DFT results

At the r²SCAN level, triclinic TlPd(SO4)2 (P-1) shows a computed minimum vertical gap between the valence and conduction bands of 1.11 eV and a computed band gap in the presence of spin-orbit coupling of 1.07 eV.
According to r²SCAN, monoclinic Ni5Ir (C2/m) has a saturation magnetic polarisation J_s of 0.83 T and a degree of spin polarisation at the Fermi energy of -71 %.
According to r²SCAN, diffusion of the B_Ga-V_Ga complex in GaN (wurtzite, q = -3) (remark: this method missed its lab check) has a barrier to long-range migration in 3D of 2.06 eV.
At the r2SCAN+rVV10 level, a 2D sheet of orthorhombic WMoS3Se (Pmn2_1) (3L) (remark: doubtful) shows a valence band maximum below the vacuum level of 5.88 eV.
According to r2SCAN+rVV10 shifted to the HSE06 gap, monoclinic OsOF4 (P2_1/c) has a refractive index extrapolated to infinite wavelength of 1.86, an ε_∞ of 3.46, an optical constant n at 589 nm of 1.93, a birefringence in the long-wavelength limit of 0.348, an optical birefringence at 589 nm of 0.355 and a direct absorption edge (α = 1 μm⁻¹) of 2.59 eV.
According to TPSS, orthorhombic Sr2Au (Cmce) has a DOS near E_F (about ±0.2 eV) of 0.814 states/eV per atom.
According to r²SCAN, orthorhombic Sr5LaIn6 (Cmmm) has a number of 5d electrons per lanthanum atom in filled states of 2.2, an occupied La 5d band centre relative to E_F of -1.89 eV, a number of 4f electrons per lanthanum atom in filled states of 0.1, an occupied La 4f band centre relative to E_F of -0.86 eV, a number of 5s electrons per indium atom in filled states of 1.5 and an occupied In 5s band centre relative to E_F of -5.21 eV.
According to r²SCAN, tetragonal LaY2Ag (P4/mmm) has a La 5d contribution to N(E_F) in states per eV per La atom of 1.33, a La 4f contribution to N(E_F) in states per eV per La atom of 0.13, an Y 4d contribution to N(E_F) in states per eV per Y atom of 1.24 and an Ag 4d contribution to N(E_F) in states per eV per Ag atom of 0.11.
According to r²SCAN, Y2Zn3 (Cmcm) has a mean formation energy of a set of vacancies of 1.55 eV.
At the r2SCAN+rVV10 level, Tl3CmBr6 (P21/c) shows an average Bader volume per Tl atom of 32.0 Å3, a ⟨V_Bader⟩(Cm) of 20.0 Å3 and an average Bader volume per Br atom of 39.0 Å3.
At the r²SCAN level, orthorhombic Ir3Ga2B (Pmm2) shows a mean atomic volume of 13.2 Å^3/atom.
According to PBEsol, cubic Ca3HgN (Pm-3m) has a formation enthalpy of -0.74 eV per atom.